{"formula": "Cu2MnIn", "sg": "Fm-3m", "xc": "DFT-PBEsol", "mean spin polarisation of the phonon-limited current [%]": 72, "maximum spin polarization of the phonon-limited current over all directions [%]": 72, "absolute value of the average spin polarisation of the phonon-limited current [%]": 72, "ρph(300 K) along the most conductive axis [μΩ cm]": 9.02}
{"formula": "orthorhombic PtYGe", "sg": "No. 62", "xc": "DFT (r2SCAN)", "total magnetic moment per atom [μ_B/atom]": 0.00}